## Na2MoO3 (space group No. 12)
r2SCAN meta-GGA results
formation energy per atom: -1.95 eV/atom